In2GaAsPSb (space group P1) by PET-OMAD-S (machine-learned potential) -> unit-cell volume (Z = 1) 162.9 Å³
MgSc2Zr (space group P4/mmm) by BEEF-vdW -> unit-cell volume 94.57 Å³, number of atoms in the cell 4
BaTiO3 (space group Amm2) by GGA-PBEsol -> unit-cell volume (10 atoms) 127.8 Å³
Ba3CdP2O (space group P4/mmm) by PET-OMat-S (machine-learned potential) -> unit-cell volume 232.6 Å³, number of atoms in the cell 7
rubidium tin bromide (RbSnBr3) (space group R-3m) by SevenNet-0 (machine-learned potential) -> unit-cell volume (hexagonal axes, Z = 3) 602.4 Å³
thorium sesquisulfide (Th2S3) (space group Pnma) by LDA -> unit-cell volume 440.6 Å³, number of atoms in the cell 20, volume per atom 22.03 Å³
ScBC (space group P63/mmc) by r²SCAN -> unit-cell volume 53.58 Å³, number of formula units Z 2
YTeCl (space group P21/m) by vdW-DF-cx -> unit-cell volume 196.6 Å³, number of atoms in the cell 6